Calculated properties

DFT-HSE06 run on monoclinic tungsten pentafluoride (C2/c) finished: calculated Eg = 1.69 eV
PET-OMat-S (machine-learned potential) run on tetragonal AlB4P4Sb (I-4) finished: K0 = 122 GPa
DFT-r2SCAN run on monoclinic Cu2ZrTe2S (C2/m) finished: b-axis hole mass mh,b = 0.14 m0, valence-band hole effective mass at an angle of 7° to c = 0.92 m0, hole eff. mass (7° from bc-plane normal) = 1.9 m0
DFT-r2SCAN run on cubic Ti4Rh7Si6 (Im-3m) finished: formation energy = -0.93 eV atom⁻¹